Hf$_{2}$ZrTiO$_{8}$ [Imm2] by r²SCAN → volume of the conventional unit cell 290.2 Å³, number of formula units Z 2, volume per atom 12.09 Å³
Sn4AsBr5 [C2/m] by r²SCAN → unit cell volume (Z = 2) 684.0 Å³
Au$_{3}$NbSeS$_{2}$Te [Cm] by r²SCAN → volume of the unit cell 437.7 Å³, number of formula units Z 2
CaPdTe [F$\bar{4}$3m] by PET-OMat-S (machine-learned potential) → volume of the conventional unit cell 299.9 Å³, number of formula units Z 4, volume per atom 24.99 Å³
Pb3CdSe4 [R-3m] by r²SCAN+rVV10 → unit cell volume (hexagonal axes, 24 atoms) 655.7 Å³
Fe$_{8}$Sn [I4/mmm] by r²SCAN (remark: doubtful: it relaxed to a cell whose proportions differ from the given one's by over 8%) → unit cell volume 233.0 Å³, number of atoms in the cell 18
Ni$_{5}$Ir [Amm2] by r²SCAN → cell volume 136.2 Å³, number of atoms in the cell 12, volume per atom 11.35 Å³
ZnC$_{4}$H$_{2}$O$_{4}$·2H$_{2}$O [P2$_{1}$/c] by r²SCAN+rVV10 → cell volume (34 atoms) 295.5 Å³, volume per atom 8.690 Å³
PdH$_{2}$TeO$_{6}$ [P1] by r²SCAN+rVV10 → cell volume V (Z = 1) 104.9 Å³
MgBe$_{3}$SiB$_{3}$P$_{3}$O$_{18}$ [P$\bar{6}$c2] by HSE → cell volume (Z = 2) 578.8 Å³
RbWF$_{6}$ [R$\bar{3}$] by LDA → volume of the conventional unit cell (hexagonal axes) 336.9 Å³, number of formula units Z 3, volume per atom 14.04 Å³
ZnSnCl$_{6}$ [P312] by GGA-PBEsol → volume of the unit cell (8 atoms) 177.2 Å³, volume per atom 22.15 Å³
NaInTe$_{2}$ [P$\bar{4}$m2] by r²SCAN → unit cell volume 152.8 Å³, number of atoms in the cell 4
Bi$_{2}$Te$_{2}$Se [R3m] by RPBE+D3 → unit cell volume (hexagonal axes, Z = 3) 497.1 Å³, volume per atom 33.14 Å³
TlSbO3 [R-3] by HSE → unit cell volume (hexagonal axes) 614.4 Å³, number of formula units Z 6, volume per atom 20.48 Å³
body-centered cubic Mo by RPBE → unit cell volume (2 atoms) 31.94 Å³
PrNdTe2 [P63mc] by r²SCAN+rVV10 → cell volume V 258.4 Å³, number of formula units Z 2
AgCd$_{2}$AlSe$_{4}$ [Cm] by GGA-PBEsol → unit cell volume (Z = 2) 418.8 Å³
ZnTe [R3m] by r²SCAN+D4 → volume of the unit cell (hexagonal axes, Z = 9) 508.0 Å³
RuPb2 [P42/mnm] by SevenNet-l3i5 (machine-learned potential) → volume of the unit cell 157.8 Å³, number of formula units Z 2, volume per atom 26.30 Å³
PdPtSn$_{8}$ [C222] by PET-OMat-S (machine-learned potential) → unit cell volume 497.8 Å³, number of atoms in the cell 20, volume per atom 24.89 Å³
GeGa4STe6 [P-3m1] by r²SCAN+rVV10 → cell volume 313.6 Å³, number of atoms in the cell 12, volume per atom 26.13 Å³
Zr$_{3}$MoIn$_{2}$C$_{2}$ [P3m1] by r²SCAN → cell volume V 138.7 Å³, number of atoms in the cell 8
A-type Pr$_{2}$O$_{3}$ [P$\bar{3}$m1] by B3LYP → cell volume V (5 atoms) 82.30 Å³, volume per atom 16.46 Å³
Nb$_{2}$SbO$_{7}$F [Cmmm] by SevenNet-0+D3(BJ) (machine-learned potential) → cell volume 273.8 Å³, number of atoms in the cell 22
ZnSO$_{4}$ [I$\bar{4}$] by r²SCAN → volume of the conventional unit cell (Z = 2) 179.4 Å³, volume per atom 14.95 Å³
Ir$_{3}$Ru [Fmmm] by GGA-PBEsol → volume of the conventional unit cell (Z = 4) 222.0 Å³
MgZrS$_{2}$ [P6$_{3}$/mmc] by MACE-MPA-0+D3(BJ) (machine-learned potential) → cell volume 136.1 Å³, number of atoms in the cell 8, volume per atom 17.01 Å³
Ag2BiSbSe4 [Cmme] by PET-MAD-S 1.6 (machine-learned potential) → unit cell volume (Z = 4) 785.9 Å³
Hf₂SrBaO₆ [P4/mmm] by SevenNet-0 (machine-learned potential) → unit cell volume 145.1 Å³, number of formula units Z 1
Ag2GeTe3 [Imm2] by GGA-PBEsol → volume of the unit cell 363.8 Å³, number of atoms in the cell 12
Sc$_{2}$As$_{2}$STe$_{5}$ [R3m] by BEEF-vdW → volume of the unit cell (hexagonal axes) 868.1 Å³, number of atoms in the cell 30